DFT results

With rVV10, we obtain for wolframite InTaO4 [P2/c] a G_iso of 67.7 GPa, an isotropic Young's modulus of 179 GPa, an isotropic Poisson's ratio of 0.323, a stiffness matrix element C11 of 238 GPa, a stiffness matrix element C12 of 141 GPa and a stiffness matrix element C13 of 138 GPa.

With r2SCAN+U, we obtain for rhombohedral La2CoPtO6 [R-3, No. 148] an AFM ordering temperature (TN) of 20 K, a mean-field transition temperature TMF of 26 K, a Curie–Weiss temperature of -23 K, a bandwidth of the spin-wave dispersion of 5.1 meV and a maximum magnon velocity v_max of 3.1 km/s.

With PET-MAD-S 1.6 (machine-learned potential), we obtain for tetragonal MgCd2S2Se [I-4m2, No. 119] a ΔHf of -1.08 eV per atom.

Calculations on InAl3Sb4 [I-42m] with r2SCAN yield a cell volume per atom of 30.8 Å3/atom.

With r2SCAN+rVV10, we obtain for CoSi2(110) (Fm-3m) deposited on SiGe(110) (F-43m) a closest atomic contact across the interface of 2.30 angstrom and an interfacial dipole energy of 0.0808 eV.

With r2SCAN+rVV10 shifted to the HSE06 gap, we obtain for monoclinic KLiPbS2 [C2/m, No. 12] a calculated optical absorption onset relative to Eg of 0.16 eV, an E_onset (direct absorption, α = 10/μm) of 3.40 eV, an optical absorption coefficient for vertical transitions at a wavelength of 589 nm of 0.00 per μm and a photovoltaic efficiency limit of a 0.5 μm film from direct optical transitions of 8.6 %.

With r2SCAN+U, we obtain for Ag2CuNiO4 [P2/m] a magnetic polarization J of 0.12 T and a degree of spin polarisation at the Fermi energy of -72 %.

Calculations on monoclinic GdBO3 (gadolinium orthoborate) [C2/c, No. 15] with HSE06 yield a calculated energy band gap of 6.99 eV.

Calculations on rhombohedral Hg3Zn4S5Se2 [R3m, No. 160] with r2SCAN yield a ΔHf of -0.58 eV per atom.

Calculations on trigonal KPtIO6 [P312, No. 149] (T = 300 K) with r2SCAN yield a lattice thermal conductivity κL in the a direction of 12 W m-1 K-1, a lattice thermal conductivity along [010] of 12 W m-1 K-1 and a κL along c of 1.1 W m-1 K-1.

Calculations on the VSi2/AlGaN2(0001) metal-semiconductor junction with r2SCAN with HSE06 band edges (remark: this method failed its lab check) yield an Ec − EF at the interface of 1.35 eV and an EF − Ev at the interface of 2.83 eV.

Calculations on orthorhombic Sr4GaSi3 [Pmm2, No. 25] (uniaxial strain ∥ [001]: +1%) with MS2 yield a N(E) within ~0.2 eV of EF of 0.300 states/eV per atom.

With r2SCAN+rVV10 with HSE06 band edges, we obtain for YCu5(0001) (P6/mmm)/BaMg2Bi2(0001) (P-3m1) (remark: this method failed a lab check: a barrier's change between two metals on one substrate) an Ec − EF at the interface of 0.478 eV.

Calculations on tetragonal SrMgSF2 [P4mm, No. 99] with r2SCAN yield a square of the largest thickness-shear coupling factor k of 26.7 %, a largest thin-film piezoelectric coefficient e31,f of 1.39 C m⁻² and a largest energy harvesting figure of merit e31,f²/ε of 19.6 GPa.

With r2SCAN, we obtain for cubic LaMgAuIn [F-43m, No. 216] a real permittivity ε′ at 633 nm of -11 and an imaginary part of the dielectric constant at a wavelength of 633 nm of 15.

With LAK, we obtain for K2NiF4-type Ba2ZrS4 a ΔHf of -2.22 eV per atom.

Calculations on orthorhombic Ag2HgSI2 [Cmc21, No. 36] with r2SCAN+rVV10 yield a ∂Eg/∂p of 47.3 meV/GPa, a calculated volumetric deformation potential of the energy gap of -1.40 eV, a calculated logarithmic volume derivative of the minimum direct bandgap of -2.29 eV and a bulk modulus of 29.6 GPa.

With HSE06, on the structure from r2SCAN+U, we obtain for monoclinic TlGdW2O8 [C2/c, No. 15] a clamped-ion dielectric permittivity ε(∞) of 4.48.

With PBEsol, we obtain for tetragonal Pt5SnSb [P4/mmm, No. 123] (at p = 6 GPa) a cell volume per atom of 16.9 Å3/atom.

With r2SCAN, we obtain for Ba5(BO3)3(CN) [C2221] an average second-order on-site IFC of Ba atoms of 106 N/m, an average second-order on-site IFC of B atoms of 592 N/m, an average second-order on-site IFC of C atoms of 597 N/m, an average second-order on-site IFC of O atoms of 267 N/m and an average second-order on-site IFC of N atoms of 588 N/m.

Calculations on orthorhombic CoZn [Pmmn, No. 59] with HISS (remark: doubtful: it relaxed to a cell whose proportions differ from the given one's by over 8%; without LO-TO splitting) yield a top zone-centre optical mode of 239 cm^-1.

With r2SCAN, we obtain for trigonal HfZr3Sn2C2 [P3m1, No. 156] a centroid of the occupied Sn 5p PDOS (EF = 0) of -3.10 eV, a C 2p orbital occupancy per atom of 3.3 and a centroid of the occupied C 2p PDOS (EF = 0) of -3.60 eV.

Calculations on CoScO3 perovskite with r2SCAN+U yield a ∂Eg/∂p of 2.2 meV/GPa, a calculated volumetric deformation potential of the energy gap of -0.52 eV, a calculated logarithmic volume derivative of the minimum direct bandgap of -1.83 eV and a bulk modulus of 234 GPa.

With r2SCAN, we obtain for hexagonal Y6Ni20P13(21-30) surface [P-6, No. 174] (terminated by YNi over Y) an electron work function of 3.17 eV.